Calculated properties

* MgCdZn2S4 (I-42m), +1.5% biaxial strain in the (001) plane: HSE06 hybrid DFT ε$_{zz}$ (z normal to the (001) plane) -1.889 %
* BeZnTe$_2$ (#115), biaxially strained by +0.75% in the (001) plane: DFT (PBEsol) ε$_{zz}$ (z normal to the (001) plane) -0.725 %
* La$_2$Sb (#139), biaxially strained by +2.4% in the (001) plane: r2SCAN meta-GGA ε$_{zz}$ (z normal to the (001) plane) -1.492 %